DFT results

crystal; space group; method; remark; result
monoclinic Cd2Si2PAs3; C2; SG4; -; "cell volume 365.5 Å³; number of formula units Z 2; volume per atom 22.84 Å³"
BiHfO3Br; P4/nmm; r2SCANh; -; "cell volume 193.4 Å³; number of formula units Z 2; volume per atom 16.12 Å³"
orthorhombic Pd4FeV; Cmmm; DFT (PBEsol); doubtful; "cell volume 165.1 Å³; number of atoms in the cell 12"
rhombohedral AlZn2Ca4; R-3m; DFT (PBEsol); -; "cell volume (hexagonal axes) 566.0 Å³; number of formula units Z 3"
tetragonal Al2GaZr; I4/mmm; DFT (PBEsol); -; "cell volume 137.7 Å³; number of formula units Z 2"
cubic Ga3MgO; Pm-3m; DFT (PBEsol); -; cell volume (5 atoms) 86.58 Å³
monoclinic cesium tetrafluoroarsenate(III); P2_1; r2SCAN meta-GGA; -; "cell volume 250.7 Å³; number of formula units Z 2"
trigonal WZrSrO6; P312; DFT (PBEsol); -; cell volume (Z = 1) 130.0 Å³
tetragonal Co4Nb2Ta2SiGe3; I-42m; r2SCAN meta-GGA; -; "cell volume 360.5 Å³; number of formula units Z 2; volume per atom 15.02 Å³"
cubic Cd3SiO; Pm-3m; r2SCAN meta-GGA; -; cell volume (Z = 1) 94.71 Å³
hexagonal CuNiSrSi; P6_3mc; DFT (PBEsol); -; "cell volume 148.5 Å³; number of atoms in the cell 8; volume per atom 18.56 Å³"
monoclinic ZrHf2Se6; C2/m; PET-OMAD-S+D3(BJ) (machine-learned potential); -; "cell volume (Z = 2) 405.7 Å³; volume per atom 22.54 Å³"